Calculated properties

We ran r2SCAN on a Ge_Nb center (8-fold site) in magnesium titanium niobium oxide (MgTiNb₂O₈) in C2 (1 in 4) and found that its lattice constant a is 6.330 Å, its lattice constant b is 11.22 Å, its lattice constant c is 4.847 Å, its mean distance from the doped site to its 8 nearest neighbours is 2.208 Å and its change in volume per atom is 3.168 %. We ran r2SCAN on the Ta-Pd compound Ta₂Pd in Fmmm and found that its lattice constant a is 3.643 Å, its lattice constant b is 4.289 Å, its lattice constant c is 12.86 Å, its density is 15.49 g/cm³ and its mean distance to the nearest neighbour is 2.779 Å. We ran r2SCAN on a Cr_Si center in reidite (ZrSiO₄) (1 in 8) and found that its lattice constant a is 4.759 Å, its lattice constant c is 10.53 Å, its mean distance from the doped site to its 4 nearest neighbours is 1.773 Å and its change in volume per atom is 0.844 %. When an O_S center (site 2 of 2) in yttrium aluminum sulfide (Y₄AlS₃) in Cmmm (1 in 12) is calculated with r2SCAN, the lattice constant a is 8.254 Å, the lattice constant b is 11.41 Å, the lattice constant c is 3.873 Å and the change in volume per atom is 0.392 %. We ran r2SCAN on BaSrPI in R3m and found that its lattice constant a is 4.638 Å, its lattice constant c is 24.29 Å, its density is 4.214 g/cm³, its mean distance to the nearest neighbour is 3.214 Å and its mean distance from I to its 6 nearest neighbours is 3.635 Å. We ran PBEsol on the Ni-Au-Cu compound Ni₂AuCu in I4̄m2 and found that its lattice constant a is 3.668 Å, its lattice constant c is 7.296 Å, its density is 12.79 g/cm³, its mean distance to the nearest neighbour is 2.587 Å and its shortest distance between two atoms is 2.587 Å. When Ge substituting for S (site 2 of 3) in Cu2CdSiS4 in Pmn21 (1 in 16) is calculated with r2SCAN, the lattice constant a is 7.530 Å, the lattice constant b is 6.505 Å, the lattice constant c is 6.322 Å, the mean distance from the doped site to its 4 nearest neighbours is 2.429 Å and the change in volume per atom is 1.270 %. We ran HSE06 on magnesium silver manganese oxide (MgAg₂MnO₄) in P2/m (-2.25% biaxial strain in the (001) plane) and found that its lattice constant a is 5.106 Å, its lattice constant b is 2.902 Å, its lattice constant c is 6.430 Å, its density is 6.521 g/cm³, its mean distance to the nearest neighbour is 1.954 Å and its shortest distance from Ag to its first shell of neighbours is 2.075 Å.